crystal & symmetry & functional & maximum polar LO phonon wavenumber [cm^-1] \\
\hline
hexagonal Nd3CuSiS7 & P63, no. 173 & r2SCAN & 567 \\